Calculations on CeP (No. 225) with PBE+D3 yield a unit-cell volume (Z = 4) of 190.3 Å³. With GGA-PBE, we obtain for CaIrO3-type Ga$_{2}$O$_{3}$ a volume of the conventional unit cell of 194.9 Å³ and a number of formula units Z of 4. With r²SCAN, we obtain for MoWSi (No. 216) a unit cell volume of 211.6 Å³, a number of formula units Z of 4 and a volume per atom of 17.63 Å³. With r²SCANh, we obtain for GaSiAs (P212121) a volume of the unit cell (Z = 4) of 240.8 Å³. Calculations on MgNaN (No. 129) with r²SCAN yield a unit-cell volume (6 atoms) of 81.24 Å³. Calculations on ordered AlP$_{0.5}$Sb$_{0.5}$ (No. 115) with r²SCAN yield a conventional cell volume of 98.64 Å³ and a number of atoms in the cell of 4. With r²SCAN+rVV10, we obtain for Y$_{3}$Ca$_{5}$S$_{8}$ (No. 166) a volume of the conventional unit cell (hexagonal axes) of 1049 Å³ and a number of atoms in the cell of 48. Calculations on Na2ZnHgH6 (Fm-3m) with GGA-PBE yield a unit-cell volume (40 atoms) of 456.1 Å³ and a volume per atom of 11.40 Å³. Calculations on MnPt4Li3 (Pmmm) with MACE-MPA-0 (machine-learned potential) yield a cell volume V (8 atoms) of 111.4 Å³ and a volume per atom of 13.92 Å³. Calculations on MgHg2ZnTe4 (P-4m2) with GGA-PBEsol yield a unit cell volume (8 atoms) of 260.1 Å³. Calculations on HfMg$_{7}$ (No. 225) with MACE-MPA-0 (machine-learned potential) yield a unit cell volume (Z = 4) of 724.8 Å³ and a volume per atom of 22.65 Å³. Calculations on Sc2HfZr3Zn6 (I4mm) with r²SCAN yield a unit cell volume of 437.6 Å³, a number of atoms in the cell of 24 and a volume per atom of 18.23 Å³.